First-principles data

| Crystal | Symmetry | Functional | Paramagnetic DMFT band gap [eV] | m*/m$_{DFT}$ from DMFT | γ per formula unit (DMFT) [mJ/(mol K²)] | Maximum instantaneous local moment along a single axis (DMFT) [Bohr magnetons] | Largest screened local moment along one axis from paramagnetic DMFT [Bohr magnetons] |
|---|---|---|---|---|---|---|---|
| dicobalt arsenide | Amm2 | PBEsol+DMFT at 600 K with a fixed double counting, paramagnetic | 0.0 | 1.86 | 20.6 | 1.53 | 0.68 |